| Crystal | Symmetry | Method | Remark | Result |
|---|---|---|---|---|
| CoNiIr | P3m1, #156 | SevenNet-0 (machine-learned potential) | - | cell volume (Z = 1) 37.17 Å³ |
| Sb2Sc2Se3Te3 | R3m | r2SCAN+D3(BJ) | - | conventional cell volume (hexagonal axes) 835.6 Å³; number of formula units Z 3; volume per atom 27.85 Å³ |
| CdZnSSe | R3m, #160 | PBEsol | - | cell volume V (hexagonal axes) 281.3 Å³; number of formula units Z 3 |
| NaLiBe₂P₂ | P3̄m1, #164 | r2SCAN | - | unit cell volume (6 atoms) 93.06 Å³ |
| SrTiPd₂Al | I4̄m2, #119 | HSE06 | - | unit-cell volume (Z = 2) 205.4 Å³; volume per atom 20.54 Å³ |
| Hg₂Ga₃ | I4̄3d, #220 | r2SCAN | - | unit-cell volume 894.0 Å³; number of atoms in the cell 40 |
| CrCoO3 | R3c | PET-OMat-S (machine-learned potential) | not the ground state | volume of the conventional unit cell (hexagonal axes) 282.9 Å³; number of formula units Z 6 |
| CsMg₂Cl₅ | C2, #5 | PET-OMat-S (machine-learned potential) | - | cell volume 559.3 Å³; number of atoms in the cell 16 |
| SrYBi₃Nb₂O₁₁Te | P2₁, #4 | r2SCANh | - | cell volume 589.4 Å³; number of atoms in the cell 38; volume per atom 15.51 Å³ |
| Rh3Zn | P4/mmm | LDA | - | volume of the conventional unit cell 52.53 Å³; number of atoms in the cell 4; volume per atom 13.13 Å³ |
| Ti₂SiO₂ | I4̄m2, #119 | PBE+D3(BJ) | - | volume of the conventional unit cell (10 atoms) 156.8 Å³ |
| Sc₃Nb | Pmm2, #25 | r2SCAN | - | cell volume (4 atoms) 89.32 Å³ |